Simulation summary

r2SCAN with HSE06 band edges run on dibarium silicide (Pnma), N_Si, Δμ at the growth limit of lowest defect ΔH_f (remark: further charges may be stable) finished: ΔE_f(q = +1) with the Fermi energy at the VBM = 1.12 eV, ΔE_f(q = 0) with the Fermi energy at the VBM = 1.42 eV
r2SCAN meta-GGA run on Na3LiPu2S6 (C2/m) finished: saturation magnetization = 0.35 T
r2SCAN+rVV10 run on AgScTe2 (R3m) finished: formation energy = -0.91 eV atom⁻¹
r2SCAN with HSE06 band edges run on Mg2ZnSe2S (Cmc21), S_Se, Δμ at the growth limit of lowest defect ΔH_f finished: formation energy with the Fermi level at midgap = 0.13 eV
HSE06 hybrid DFT run on ScMgLa2 (Pmm2) (remark: without LO-TO splitting) finished: ω_max(Γ) = 200 cm-1
PET-OMat-S (machine-learned potential) run on WTiC2 (P-6) finished: C44 = 117.7 GPa, Poisson's ratio (Hill) = 0.315, aggregate compressional wave velocity V_P = 6.540 km/s, aggregate shear-wave velocity V_S = 3.396 km/s, θ_D^el = 504.6 K
r2SCAN+rVV10 run on LiCl2F8 (C2/c) finished: computed band gap E_g = 0.00 eV
BLYP run on Ca2Zn3 (Immm), (100) surface, 8.8 Å film finished: density of states within about 0.2 eV of the Fermi energy = 0.675 states/eV per atom
r2SCAN meta-GGA run on V2Fe4GeSi (P4/mmm) finished: bulk modulus = 194 GPa
r2SCAN meta-GGA run on Ba2Re6S11 (01-12) (R-3c), terminated by half a plane of S, with BaS beneath finished: energy of occupied surface states above the valence band maximum = 0.13 eV, empty surface state depth below E_C = 0.98 eV, mean of the two principal surface stresses (tension positive) = -0.1 N/m
r2SCAN meta-GGA run on NiAu3 (I4/mmm) finished: Ni-3d N(E_F) per eV per Ni atom = 1.38, Au-5d N(E_F) per eV per Au atom = 0.13
DFT (PBEsol) run on Pd2GeSb (Pmc21) finished: electrical resistivity at 300 K = 28.9 μΩ cm
HISS run on LaNiO2 (P4/mmm), Cr_Ni, substitution level 1/8 finished: net spin magnetization integrated over the cell = 2.931 Bohr magnetons, largest atomic spin magnetic moment = 3.029 Bohr magnetons
r2SCAN meta-GGA run on CuZn2InSe4 (I-42m), at 300 K finished: κ_L = 8.2 W/mK, κ_lat without phonon-isotope scattering = 8.3 W/mK, κ_L at 100 nm grain size = 3.8 W/mK, thermal diffusivity due to phonons = 4.9 mm²/s, volumetric heat capacity at constant volume = 1.67 MJ/(m³ K), anharmonic phonon linewidth as a percentage of phonon frequency (weighted by heat capacity) = 1.8
r2SCAN+rVV10 with HSE06 band edges run on film of orthorhombic ScAlN2(110) [wurtzite (10-10)] on rhombohedral SrZrN2(10-14), coincidence cell 2 finished: valence-band offset (ScAlN2 minus SrZrN2) = -0.951 eV, conduction-band offset (ScAlN2 minus SrZrN2) = 2.11 eV
r2SCAN meta-GGA run on Li4Al3 (Immm) finished: volume = 16.4 Å³ per atom
HSE06 hybrid DFT run on RbPbCuS2 (P2/c) finished: computed band gap E_g = 1.68 eV
r2SCAN meta-GGA run on HfNi6Al (P4/mmm) finished: log-log slope of magnetic moment versus volume = 1.20, inverse volume compressibility = 201 GPa
r2SCAN meta-GGA run on Pd3Cu (Pm-3m) finished: vibrational contribution to the free energy at 50 K = 27 meV per atom, vibrational contribution to the free energy at 100 K = 23 meV per atom, vibrational contribution to the free energy at 200 K = 3 meV per atom, vibrational contribution to the free energy at 298 K = -28 meV per atom, vibrational contribution to the free energy at 600 K = -168 meV per atom, vibrational contribution to the free energy at 1000 K = -413 meV per atom
r2SCAN+rVV10 with HSE06 band edges run on Pm-3m LaB6(111) on P-4m2 InGaAs2(100) [zincblende (110)] (remark: this method failed a lab check: a barrier's change between two metals on one substrate) finished: n-type SBH = -0.04 eV, p-type SBH = 0.60 eV
r2SCAN meta-GGA run on ThPaSi2O8 (I-4m2) finished: computed band gap E_g = 0.85 eV
r2SCAN meta-GGA run on CdZn2S3 (Cc) (remark: without LO-TO splitting) finished: ω_max(Γ) = 328 cm-1
DFT (PBEsol) run on Li2Au2SeS (C2/m), SL with (m, n) = (2, 2) finished: volume = 23.4 Å³ per atom
r2SCAN+rVV10 shifted to the HSE06 gap run on CsSrScBr6 (P-31c) finished: energy at which direct absorption first reaches 1 per micrometre = 4.97 eV, computed absorption onset energy minus bandgap = 0.00 eV, energy at which direct absorption first reaches 10 per micrometre = 5.02 eV, optical absorption coefficient for vertical transitions at a wavelength of 589 nm = 0.00 per μm, limiting efficiency of a 0.5-micrometre-thick solar cell based on the direct absorption spectrum = 0.0 %
HSE06 hybrid DFT run on Mg2Pt3O8 (P4332) finished: computed band gap E_g = 2.75 eV
r2SCAN+rVV10 run on RaAg2SnS4 (I222) finished: computed band gap E_g = 0.83 eV
r2SCAN meta-GGA run on CeAuSi (P63mc) finished: magnetization M = 0.33 μB per atom
r2SCAN meta-GGA run on Mn9Pd10Ge8 (001) (Cm) finished: surface formation energy = 1.05 J m⁻²
MACE-MPA-0 (machine-learned potential) run on NbAgRu (P63/mmc) finished: wavenumber of the lowest-lying optical phonon at the Brillouin zone centre (negative if imaginary) = -57.40 cm-1
r2SCAN meta-GGA run on LaCu2 (P6/mmm) finished: ρ = 7.13 g/cm³, formation energy ΔE_cp relative to the most competing phases = -32 meV per atom, cohesive energy per atom = 4.10 eV atom⁻¹, electronic DOS g(E_F) = 0.58 per eV per atom
r2SCAN meta-GGA run on calcium pyrovanadate (001) (C2/m), terminated by half a plane of Ca, with 2 O beneath finished: surface formation energy = 0.71 J m⁻²
r2SCAN+U run on Sr4CoRe2O12 (R-3m) (remark: has imaginary modes; without LO-TO splitting) finished: ω_max(Γ) = 861 cm-1